Calculations on apatite-type Sr5(AsO4)3F with HSE06 yield a computed band gap of 6.1 eV.

Calculations on C10H9N3OS in P-1 with r2SCAN+rVV10 yield an elastic constant (C45) of -0.1 GPa, an elastic constant (C46) of 0.5 GPa and an elastic constant (C56) of 0.4 GPa.

Calculations on ScZrPd2 in P4/mmm with r²SCAN yield a resistivity times mean free path along worst axis of 9.94 ×10⁻¹⁶ Ω m².

With PBEsol, we obtain for GaAl3As2Sb2 in Pm a mean electron mass of 0.16 electron masses.